First-principles data

hexagonal lithium aluminum layered double hydroxide chloride / r2SCAN+rVV10 shifted to the HSE06 gap / long-wavelength limit of the optical refractive index n_∞ 1.53 / high-frequency dielectric constant ε_∞ 2.35 / optical constant n at 589 nm 1.55 / long-wavelength refractive-index anisotropy 0.048 / Δn at 589 nm 0.048 / Abbe number (ν_d) 67
RbNaTlBi in R3m / r2SCAN+rVV10 shifted to the HSE06 gap / long-wavelength limit of the optical refractive index n_∞ 3.54 / high-frequency dielectric constant ε_∞ 12.5 / optical constant n at 589 nm 4.05 / long-wavelength refractive-index anisotropy 0.559 / Δn at 589 nm 0.950 / threshold energy for direct absorption of 1 per micrometer 1.11 eV
C2H4K2N8O2 in #14 / r2SCAN+rVV10 shifted to the HSE06 gap / long-wavelength limit of the optical refractive index n_∞ 1.67 / high-frequency dielectric constant ε_∞ 2.80 / optical constant n at 589 nm 1.70 / long-wavelength refractive-index anisotropy 0.202 / Δn at 589 nm 0.220 / Abbe number (ν_d) 36
CuLi5O2S in #123 / r2SCAN shifted to the HSE06 gap / long-wavelength limit of the optical refractive index n_∞ 1.89 / high-frequency dielectric constant ε_∞ 3.57 / optical constant n at 589 nm 1.95 / long-wavelength refractive-index anisotropy 0.029 / Δn at 589 nm 0.045 / Abbe number (ν_d) 20
purpurite (manganese(III) phosphate) / r2SCAN+U shifted to the HSE06 gap / long-wavelength limit of the optical refractive index n_∞ 1.93 / high-frequency dielectric constant ε_∞ 3.71 / optical constant n at 589 nm 2.02 / long-wavelength refractive-index anisotropy 0.068 / Δn at 589 nm 0.098 / threshold energy for direct absorption of 1 per micrometer 2.68 eV; vs experiment: refractive index = 1.92 (purpurite, single crystal, at 589 nm, greatest principal value), size of the birefringence = 0.07 (purpurite, at 589 nm)
Bi2Sr6AsN in #14 / r2SCAN+rVV10 shifted to the HSE06 gap / long-wavelength limit of the optical refractive index n_∞ 2.99 / high-frequency dielectric constant ε_∞ 8.94 / optical constant n at 589 nm 3.66 / long-wavelength refractive-index anisotropy 0.054 / Δn at 589 nm 0.112 / threshold energy for direct absorption of 1 per micrometer 1.10 eV
Li2GaBS4 in I-4 / r2SCAN shifted to the HSE06 gap / long-wavelength limit of the optical refractive index n_∞ 2.21 / high-frequency dielectric constant ε_∞ 4.90 / optical constant n at 589 nm 2.29 / long-wavelength refractive-index anisotropy 0.009 / Δn at 589 nm 0.015 / Abbe number (ν_d) 23
Cr2PdNa3Se6 in #12 / r2SCAN shifted to the HSE06 gap / long-wavelength limit of the optical refractive index n_∞ 3.23 / high-frequency dielectric constant ε_∞ 10.4 / optical constant n at 589 nm 3.43 / long-wavelength refractive-index anisotropy 0.641 / Δn at 589 nm 1.065 / threshold energy for direct absorption of 1 per micrometer 0.85 eV
C24H12B2N4O4 in #2 / r2SCAN+rVV10 shifted to the HSE06 gap / long-wavelength limit of the optical refractive index n_∞ 2.14 / high-frequency dielectric constant ε_∞ 4.56 / optical constant n at 589 nm 3.22 / long-wavelength refractive-index anisotropy 1.075 / Δn at 589 nm 3.318 / threshold energy for direct absorption of 1 per micrometer 1.49 eV
ErSeO3Cl in #62 / r2SCAN shifted to the HSE06 gap / long-wavelength limit of the optical refractive index n_∞ 1.79 / high-frequency dielectric constant ε_∞ 3.21 / optical constant n at 589 nm 1.82 / long-wavelength refractive-index anisotropy 0.093 / Δn at 589 nm 0.100 / Abbe number (ν_d) 42
SnMgCaCl6 in #163 / r2SCAN+rVV10 shifted to the HSE06 gap / long-wavelength limit of the optical refractive index n_∞ 1.88 / high-frequency dielectric constant ε_∞ 3.53 / optical constant n at 589 nm 1.93 / long-wavelength refractive-index anisotropy 0.021 / Δn at 589 nm 0.021 / Abbe number (ν_d) 22
ZrSc2Na2Se6 in #12 / r2SCAN+rVV10 shifted to the HSE06 gap / long-wavelength limit of the optical refractive index n_∞ 2.62 / high-frequency dielectric constant ε_∞ 6.88 / optical constant n at 589 nm 2.98 / long-wavelength refractive-index anisotropy 0.315 / Δn at 589 nm 0.555 / threshold energy for direct absorption of 1 per micrometer 2.55 eV
Rb2YGaCl6 in R-3 / r2SCAN+rVV10 shifted to the HSE06 gap / long-wavelength limit of the optical refractive index n_∞ 1.76 / high-frequency dielectric constant ε_∞ 3.09 / optical constant n at 589 nm 1.80 / long-wavelength refractive-index anisotropy 0.028 / Δn at 589 nm 0.029 / Abbe number (ν_d) 26
ordered MgSe0.5S0.5 in #122 / r2SCAN shifted to the HSE06 gap / long-wavelength limit of the optical refractive index n_∞ 2.03 / high-frequency dielectric constant ε_∞ 4.13 / optical constant n at 589 nm 2.10 / long-wavelength refractive-index anisotropy 0.001 / Δn at 589 nm 0.000 / Abbe number (ν_d) 21
KMnSn2Cl8 in P-1 / r2SCAN+U+rVV10 shifted to the HSE06 gap / long-wavelength limit of the optical refractive index n_∞ 2.07 / high-frequency dielectric constant ε_∞ 4.30 / optical constant n at 589 nm 2.02 / long-wavelength refractive-index anisotropy 0.255 / Δn at 589 nm 0.435 / threshold energy for direct absorption of 1 per micrometer 1.65 eV
SmLi3As2 in #164 / r2SCAN shifted to the HSE06 gap / long-wavelength limit of the optical refractive index n_∞ 3.33 / high-frequency dielectric constant ε_∞ 11.1 / optical constant n at 589 nm 3.85 / long-wavelength refractive-index anisotropy 0.013 / Δn at 589 nm 0.764 / threshold energy for direct absorption of 1 per micrometer 1.46 eV
Ag2NaAsO4 in #121 / r2SCAN shifted to the HSE06 gap / long-wavelength limit of the optical refractive index n_∞ 1.86 / high-frequency dielectric constant ε_∞ 3.47 / optical constant n at 589 nm 1.96 / long-wavelength refractive-index anisotropy 0.040 / Δn at 589 nm 0.016 / threshold energy for direct absorption of 1 per micrometer 2.30 eV
NiSnS2O8 in #12 / r2SCAN+U shifted to the HSE06 gap / long-wavelength limit of the optical refractive index n_∞ 1.80 / high-frequency dielectric constant ε_∞ 3.23 / optical constant n at 589 nm 1.83 / long-wavelength refractive-index anisotropy 0.038 / Δn at 589 nm 0.037 / Abbe number (ν_d) 38
ZnLaSbO in #129 / r2SCAN shifted to the HSE06 gap / long-wavelength limit of the optical refractive index n_∞ 3.19 / high-frequency dielectric constant ε_∞ 10.2 / optical constant n at 589 nm 3.83 / long-wavelength refractive-index anisotropy 0.163 / Δn at 589 nm 0.474 / threshold energy for direct absorption of 1 per micrometer 2.04 eV
LiCd4Ge5O15H in #2 / r2SCAN shifted to the HSE06 gap / long-wavelength limit of the optical refractive index n_∞ 1.80 / high-frequency dielectric constant ε_∞ 3.24 / optical constant n at 589 nm 1.83 / long-wavelength refractive-index anisotropy 0.024 / Δn at 589 nm 0.024 / Abbe number (ν_d) 36
SnMgK2Po4 in #121 / r2SCAN+rVV10 shifted to the HSE06 gap / long-wavelength limit of the optical refractive index n_∞ 2.86 / high-frequency dielectric constant ε_∞ 8.20 / optical constant n at 589 nm 4.07 / long-wavelength refractive-index anisotropy 0.338 / Δn at 589 nm 0.607 / threshold energy for direct absorption of 1 per micrometer 1.87 eV